We ran r2SCAN+rVV10 on amorphous aluminum silicon oxynitride (Al$_{0.5}$Si$_{0.5}$O$_{0.7}$N$_{0.7}$) (remark: a learned potential made the glass) and found that its glass-limit thermal conductivity at room temperature from Cahill's formula is 1.5 W/(m K), its Cahill–Pohl κ$_{min}$(T → ∞) is 2.0 W/(m K), its longitudinal speed of sound is 8.52 km/s and its transverse sound velocity is 4.83 km/s. When amorphous In77Sn18Zr5 oxide is calculated with r2SCAN+rVV10 (remark: a learned potential made the glass), the glass-limit thermal conductivity at room temperature from Cahill's formula is 0.90 W/(m K), the Cahill–Pohl κ$_{min}$(T → ∞) is 1.0 W/(m K), the longitudinal speed of sound is 5.10 km/s and the transverse sound velocity is 2.52 km/s. We ran r2SCAN+rVV10 on amorphous Ge26Si5Se69 (remark: a learned potential made the glass; its conductivities tend to be high) and found that its glass-limit thermal conductivity at room temperature from Cahill's formula is 0.25 W/(m K), its Cahill–Pohl κ$_{min}$(T → ∞) is 0.26 W/(m K), its longitudinal speed of sound is 2.15 km/s and its transverse sound velocity is 1.19 km/s. When a-Se$_{0.6}$Ge$_{0.23}$Ga$_{0.17}$ is calculated with r2SCAN+rVV10 (remark: a learned potential made the glass; its conductivities tend to be high), the glass-limit thermal conductivity at room temperature from Cahill's formula is 0.35 W/(m K), the Cahill–Pohl κ$_{min}$(T → ∞) is 0.36 W/(m K), the longitudinal speed of sound is 2.79 km/s and the transverse sound velocity is 1.56 km/s. We ran r2SCAN+rVV10 on a-Ge$_{0.84}$Al$_{0.16}$O$_x$ (remark: a learned potential made the glass) and found that its glass-limit thermal conductivity at room temperature from Cahill's formula is 0.76 W/(m K), its Cahill–Pohl κ$_{min}$(T → ∞) is 0.82 W/(m K), its longitudinal speed of sound is 4.15 km/s and its transverse sound velocity is 2.41 km/s. When amorphous Zr54Hf38Ba8 oxynitride with 50% N is calculated with r2SCAN+rVV10 (remark: a learned potential made the glass), the glass-limit thermal conductivity at room temperature from Cahill's formula is 0.92 W/(m K), the Cahill–Pohl κ$_{min}$(T → ∞) is 1.0 W/(m K), the longitudinal speed of sound is 5.21 km/s and the transverse sound velocity is 2.72 km/s. When a-Si$_{0.41}$Al$_{0.38}$Ca$_{0.21}$O$_{1.6}$ is calculated with r2SCAN+rVV10 (remark: a learned potential made the glass), the glass-limit thermal conductivity at room temperature from Cahill's formula is 1.1 W/(m K), the Cahill–Pohl κ$_{min}$(T → ∞) is 1.4 W/(m K), the longitudinal speed of sound is 6.36 km/s and the transverse sound velocity is 3.62 km/s. We ran r2SCAN+rVV10 on amorphous In58Si25Mg17 oxide (remark: a learned potential made the glass) and found that its glass-limit thermal conductivity at room temperature from Cahill's formula is 0.99 W/(m K), its Cahill–Pohl κ$_{min}$(T → ∞) is 1.1 W/(m K), its longitudinal speed of sound is 5.37 km/s and its transverse sound velocity is 2.81 km/s. We ran r2SCAN+rVV10 on a-Sb$_{0.35}$Se$_{0.27}$Te$_{0.25}$Ge$_{0.13}$ (remark: a learned potential made the glass; its conductivities tend to be high) and found that its glass-limit thermal conductivity at room temperature from Cahill's formula is 0.27 W/(m K), its Cahill–Pohl κ$_{min}$(T → ∞) is 0.27 W/(m K), its longitudinal speed of sound is 2.34 km/s and its transverse sound velocity is 1.26 km/s. We ran r2SCAN+rVV10 on a-Se$_{0.73}$In$_{0.16}$S$_{0.11}$ (remark: a learned potential made the glass; its conductivities tend to be high) and found that its glass-limit thermal conductivity at room temperature from Cahill's formula is 0.28 W/(m K), its Cahill–Pohl κ$_{min}$(T → ∞) is 0.29 W/(m K), its longitudinal speed of sound is 2.33 km/s and its transverse sound velocity is 1.26 km/s. When a-Te$_{0.78}$Sb$_{0.22}$ is calculated with r2SCAN+rVV10 (remark: a learned potential made the glass; its conductivities tend to be high), the glass-limit thermal conductivity at room temperature from Cahill's formula is 0.23 W/(m K), the Cahill–Pohl κ$_{min}$(T → ∞) is 0.23 W/(m K), the longitudinal speed of sound is 2.23 km/s and the transverse sound velocity is 1.16 km/s. We ran r2SCAN+rVV10 on a-Hf$_{0.83}$W$_{0.17}$O$_x$ (remark: a learned potential made the glass) and found that its glass-limit thermal conductivity at room temperature from Cahill's formula is 0.80 W/(m K), its Cahill–Pohl κ$_{min}$(T → ∞) is 0.86 W/(m K), its longitudinal speed of sound is 4.21 km/s and its transverse sound velocity is 2.25 km/s.